Computed values

PBE+D3(BJ) gives Sn2S3Se (space group P3m1) a unit cell volume of 279.9 Å³ and a number of atoms in the cell of 12.
r²SCAN predicts that USr3N4 (space group P2/c, No. 13) has a unit cell volume (16 atoms) of 275.7 Å³ and a volume per atom of 17.23 Å³.
r²SCAN predicts that cubic lanthanum sesquioxide (space group Ia-3, No. 206) has a unit cell volume (Z = 16) of 1474 Å³ and a volume per atom of 18.42 Å³.
r²SCAN predicts that V3TaH4 (space group C2/m, No. 12) has a unit cell volume (16 atoms) of 135.5 Å³.
r²SCAN+rVV10 predicts that PdSi2 (space group Fm-3m, No. 225) has a unit cell volume of 190.9 Å³ and a number of atoms in the cell of 12.
PBEsol gives W7Ti (space group P4/mmm, No. 123) a unit cell volume of 124.9 Å³ and a number of formula units Z of 1.
r²SCAN predicts that Zn4ThC4 (space group I4/m, No. 87) has a unit cell volume of 232.6 Å³, a number of formula units Z of 2 and a volume per atom of 12.92 Å³.
MS-B86bl gives NbTi2Sb (space group P4/mmm, No. 123) a unit cell volume of 72.27 Å³, a number of formula units Z of 1 and a volume per atom of 18.07 Å³.